SnSi3Ge3C [Cm]
functional: r2SCAN+SOC
cell volume V: 313.3 Å³
number of atoms in the cell: 16

Fe6In2N [Fm-3m]
functional: r²SCAN
remark: doubtful
unit cell volume (Z = 4): 463.0 Å³

orthorhombic CsPbBr3
functional: r2SCAN+rVV10+SOC
cell volume: 735.5 Å³
number of atoms in the cell: 20

YLa2Al2 [Cmmm]
functional: GGA-PBEsol
unit cell volume (Z = 2): 291.3 Å³
volume per atom: 29.13 Å³

Al2O3 [Cm]
functional: r²SCAN
unit-cell volume: 707.0 Å³
number of atoms in the cell: 70

K4Ce3ZrS8 [R-3m]
functional: r2SCAN+rVV10
volume of the conventional unit cell (hexagonal axes): 1277 Å³
number of formula units Z: 3

vacancy-ordered double perovskite Cs2PtCl6
functional: r²SCAN
volume of the unit cell (Z = 4): 1097 Å³

Bi2Sb2SeTe5 [C2/m]
functional: r2SCAN+D3(BJ)
unit cell volume: 660.5 Å³
number of formula units Z: 2

marcasite-type RuAs2 [Pnnm]
functional: GGA-PBE
cell volume V: 103.0 Å³
number of atoms in the cell: 6

Sn3Si [P3m1]
functional: PBE+D3(BJ)
cell volume V: 377.7 Å³
number of formula units Z: 3

TbNi2Sn2 [P4/nmm]
functional: GGA-PBE
cell volume (10 atoms): 194.6 Å³

RbC2O2 [C2/m]
functional: LDA
remark: doubtful: it relaxed to a cell whose proportions differ from the given one's by over 8%
cell volume V (20 atoms): 300.6 Å³

Mg4LaIn3 [P4/mmm]
functional: PET-OMat-S (machine-learned potential)
cell volume (8 atoms): 213.8 Å³

Sm2NiBi4 [P-4m2]
functional: r²SCAN
cell volume V: 195.3 Å³
number of formula units Z: 1

MgCdZnO3 [Cmc2_1]
functional: PBE+D3(BJ)
unit cell volume (Z = 4): 320.5 Å³

MgPbSSe [P-6m2]
functional: LDA
volume of the conventional unit cell (Z = 2): 178.6 Å³